Q: What does HISS give for Cu3Fe6Ni2Pd [No. 123] (remark: another spin order may be lower)?
A: The total spin moment per formula unit is 20.26 μB.

Task: estimate the r2SCAN meta-GGA result for Fe3Pt [No. 225].
Answer: total spin moment per formula unit 9.39 μB

Q: What does r²SCAN+rVV10 give for Hf2Se8VZr [No. 12] (remark: another spin order may be lower)?
A: The total spin moment per formula unit is 1.14 μB.

Q: What does r2SCAN meta-GGA give for FeGaTa4 [No. 124]?
A: The total spin moment per formula unit is 0.00 μB.

Q: What does PBE+U give for Cs3F9FeZn2 [No. 194] (remark: another spin order may be lower)?
A: The total spin moment per formula unit is 4.00 μB.

Q: What does HSE06 hybrid DFT give for Al4AuCo3 [No. 156] (remark: another spin order may be lower)?
A: The total spin moment per formula unit is 5.28 μB.

Task: estimate the DFT (PBEsol) result for HfZrCoSi2 [I-4m2] (remark: another spin order may be lower).
Answer: total spin moment per formula unit 1.01 μB

Task: estimate the r2SCAN meta-GGA result for BiNb6Tc [No. 200].
Answer: total spin moment per formula unit 0.00 μB

Task: estimate the r2SCAN meta-GGA result for NiGeTe [P21/c].
Answer: total spin moment per formula unit 0.00 μB

Task: estimate the r2SCAN meta-GGA result for KMnW2O8 [C2/c].
Answer: total spin moment per formula unit 0.00 μB

Task: estimate the r2SCAN meta-GGA result for KAgReBr3Cl3 [P1] (remark: another spin order may be lower).
Answer: total spin moment per formula unit 3.00 μB

Task: estimate the DFT (PBE) result for F6Ni3O6Sb4 [No. 217].
Answer: total spin moment per formula unit 0.00 μB

Task: estimate the r2SCAN meta-GGA result for TlAsSe2 [Cm].
Answer: total spin moment per formula unit 0.00 μB

Task: estimate the r²SCAN+rVV10 result for AgMgGaSe3 [C222].
Answer: total spin moment per formula unit 0.00 μB

Q: What does DFT (PBEsol) give for LuScMn2Ru2Si4 [C222] (remark: another spin order may be lower)?
A: The total spin moment per formula unit is 5.25 μB.

Task: estimate the r²SCAN+D4 result for Ho2I2Si [No. 166] (remark: 4f moments left out).
Answer: total spin moment per formula unit 0.00 μB

Q: What does r2SCAN meta-GGA give for AlPt2 [No. 225]?
A: The total spin moment per formula unit is 0.00 μB.

Q: What does r²SCANh give for Al2Bi2O7Sr [No. 139]?
A: The total spin moment per formula unit is 0.00 μB.

Q: What does DFT (PBE) give for SmLuO3 [Cm] (remark: 4f moments left out)?
A: The total spin moment per formula unit is 0.00 μB.

Q: What does MS0 give for LaMnO6Sb [No. 149] (remark: other calculations of this phase find no net moment)?
A: The total spin moment per formula unit is 3.00 μB.

Task: estimate the r²SCAN+D4 result for δ-molybdenum mononitride [No. 186].
Answer: total spin moment per formula unit 0.00 μB

Task: estimate the r2SCAN meta-GGA result for CaF11Pd2 [No. 140].
Answer: total spin moment per formula unit 1.00 μB

Task: estimate the r²SCAN+U result for AlCrO6Sb [No. 12] (remark: the magnetic order is undecided).
Answer: total spin moment per formula unit 2.00 μB

Q: What does HSEsol give for CsRbSn2I6 [Imm2]?
A: The total spin moment per formula unit is 0.00 μB.

Task: estimate the DFT (PBE) result for NiPSiZr2 [No. 12].
Answer: total spin moment per formula unit 0.00 μB

Task: estimate the r²SCAN+rVV10 result for BeCa2N2 [No. 72].
Answer: total spin moment per formula unit 0.00 μB

Q: What does r²SCAN+rVV10 give for CuLa2S5Sb [No. 46]?
A: The total spin moment per formula unit is 0.00 μB.

Q: What does vdW-DF3-opt2 give for Cl2PSc2 [No. 166]?
A: The total spin moment per formula unit is 0.00 μB.

Q: What does r²SCAN+rVV10 give for Cs2Hg3Li2S5 [No. 8]?
A: The total spin moment per formula unit is 0.00 μB.

Q: What does r2SCAN meta-GGA give for CeO6PaSr2 [No. 14]?
A: The total spin moment per formula unit is 1.0 μB.

Q: What does r2SCAN meta-GGA give for EuHNiP [No. 129]?
A: The total spin moment per formula unit is 0.00 μB.

Q: What does DFT (PBEsol) give for Co4PtTi5 [No. 123] (remark: other calculations of this phase find no net moment)?
A: The total spin moment per formula unit is 2.34 μB.